formula & space group & case & method & remark & result \\
\hline
BaSrAl4S4Se4 & C222 & - & HSE06 & - & maximum zone-centre vibrational frequency of the computational cell 486.6 1/cm; energy of mixing ΔE_mix (reference states: BaAl2S2Se2 and SrAl2S2Se2, both in space group Cccm) 2.344 meV/atom \\
F6MnPt & R-3 & +3% uniaxial strain along [11-20] & PET-OMat-S (machine-learned potential) & - & maximum zone-centre vibrational frequency of the computational cell 605.1 1/cm; energy relative to the unstrained structure 0.995 meV/atom; σ_uniaxial (tensile > 0) 0.742 GPa \\
S8SiSn6 & F-43m & - & r2SCAN+rVV10 & - & maximum zone-centre vibrational frequency of the computational cell 533.2 1/cm \\
K2Mg2AsP & P4mm & 1 + 1 superlattice & r²SCAN & - & maximum zone-centre vibrational frequency of the computational cell 328.4 1/cm \\
As3Ga2In2Sb & Cmm2 & - & PBEsol & - & maximum zone-centre vibrational frequency of the computational cell 231.2 1/cm \\
MoN2Zn & P3m1 & - & SevenNet-0 (machine-learned potential) & - & maximum zone-centre vibrational frequency of the computational cell 567.8 1/cm; energy difference ΔE with respect to the P63/mmc ordered configuration 277.1 meV/atom \\
S4SeSn4Sr & Imm2 & - & r²SCAN & - & maximum zone-centre vibrational frequency of the computational cell 236.7 1/cm \\
SnS2 & I-42d & - & r²SCAN & - & maximum zone-centre vibrational frequency of the computational cell 364.7 1/cm \\
Cd2MgSe4Zn & Cm & - & HSE06 & - & maximum zone-centre vibrational frequency of the computational cell 287.5 1/cm; energy of mixing ΔE_mix (reference states: Cd3ZnSe4 and Mg3ZnSe4, both in space group Cm) 4.169 meV/atom \\
K2InBiIBr5 & P1 & - & HSE06 & - & maximum zone-centre vibrational frequency of the computational cell 145.5 1/cm; energy of mixing ΔE_mix (reference states: K2InBiBr6 and K2InBiI6, both in space group R3) 0.933 meV/atom \\
zinc-blende GaN & F-43m & - & PBEsol & - & maximum zone-centre vibrational frequency of the computational cell 668.2 1/cm \\
Ba2LaRuS6 & Fm-3m & - & SevenNet-l3i5 (machine-learned potential) & not the ground state & maximum zone-centre vibrational frequency of the computational cell 406.6 1/cm \\
AgAuBr3Cl2Cs3 & I4mm & - & MACE-MPA-0 (machine-learned potential) & - & maximum zone-centre vibrational frequency of the computational cell 194.5 1/cm \\
BrCaCl5Li2Mg & P1 & - & r²SCAN & - & maximum zone-centre vibrational frequency of the computational cell 306.6 1/cm; energy of mixing ΔE_mix (reference states: Li2CaMgCl6 and Li2CaMgBr6, both in space group R3) 0.972 meV/atom \\
HfAuGa & F-43m & - & HSE12 & - & maximum zone-centre vibrational frequency of the computational cell 198.8 1/cm \\
Ca2Cl8GeSn & P-1 & - & LDA & - & maximum zone-centre vibrational frequency of the computational cell 284.0 1/cm \\
MgPtSi2Sr & F222 & - & PET-OMat-S (machine-learned potential) & - & maximum zone-centre vibrational frequency of the computational cell 381.6 1/cm \\